First-principles data

formula & space group & functional & result \\
\hline
rhombohedral CsNaPtH$_2$ & R3m & hybrid DFT (HSE06) & unit-cell volume (hexagonal axes, 15 atoms) 424.4 Å³; volume per atom 28.29 Å³ \\
Ti$_2$CAl MAX phase & - & PET-MAD-S 1.6 (machine-learned potential) & unit cell volume (8 atoms) 111.1 Å³ \\
hexagonal Lu$_5$Si$_3$ & P6$_3$/mcm & HSE06+D3 & unit cell volume (Z = 2) 344.8 Å³ \\
hexagonal Tm$_2$Re$_3$Os & P6$_3$/mmc & DFT (r2SCAN) & unit cell volume (Z = 2) 214.8 Å³ \\
tetragonal CdHg$_3$Br$_8$ & P-42m & PET-OMat-S+D3(BJ) (machine-learned potential) & cell volume 398.3 Å³; number of formula units Z 1 \\
Ac3SbSe3 & R3c & r2SCAN+rVV10 & volume of the unit cell (hexagonal axes, Z = 6) 1301 Å³ \\
orthorhombic CuBeBr$_3$ & C222 & r2SCAN+rVV10 & conventional cell volume (Z = 4) 463.4 Å³ \\
V2TaNbC4 & Pmmm & DFT (r2SCAN) & volume of the unit cell 81.62 Å³; number of formula units Z 1 \\